Simulation summary

K3SmCl6 (R3)
functional: r2SCAN+rVV10
remark: 4f moments left out
magnetic moment: 0.00 μB per formula unit

magnesium manganite (I41/a)
functional: r2SCAN+U
total spin moment per formula unit: 0.00 μB

VSnO4 (I41md)
functional: AM05
remark: other calculations of this phase find no net moment
total spin moment per formula unit: 1.00 μB

Ag3Ga2Te5 (C2)
functional: r2SCAN meta-GGA
total magnetic moment per formula unit: 0.00 μB

CsScVI6 (P312)
functional: r2SCAN+U+rVV10
net magnetic moment: 3.00 μB/formula unit

La4Ru12Rh3SbAs48 (R-3)
functional: r2SCAN meta-GGA
magnetic moment: 0.00 μB per formula unit

PbGa2Br4 (Cmmm)
functional: r2SCAN+rVV10
total magnetic moment per formula unit: 0.00 μB

RbCuScN2 (P-4m2)
functional: GGA-PBE
remark: another spin order may be lower
magnetic moment: 0.62 μB per formula unit